First-principles data

When reidite (ZrSiO4) (I41/a) is calculated with DFT (PBE), the volume of the unit cell is 241.5 Å³ and the number of atoms in the cell is 24. When InB4N2Sb3 (#160) is calculated with rev-vdW-DF2, the conventional cell volume (hexagonal axes) is 459.2 Å³ and the number of formula units Z is 3. We ran r2SCAN+rVV10 on Cu2Ni3Se8 (C2/m) and found that its cell volume is 472.4 Å³ and its number of formula units Z is 2. When HfMn2C2 (#113) is calculated with r2SCAN meta-GGA, the cell volume V is 908.8 Å³ and the number of formula units Z is 16. We ran r2SCAN meta-GGA on Y2TiAl (P3) and found that its unit cell volume is 1457 Å³ and its number of formula units Z is 15. We ran DFT (PBEsol) on Ba4Pd5Rh3Cd4 (Cm) and found that its volume of the unit cell is 786.1 Å³ and its number of atoms in the cell is 32. When Ca6TiO8 (#225) is calculated with HSE06 hybrid DFT, the volume of the conventional unit cell (60 atoms) is 835.8 Å³. We ran r2SCAN meta-GGA on LaPdGeN (#129) and found that its volume of the conventional unit cell is 140.5 Å³ and its number of formula units Z is 2.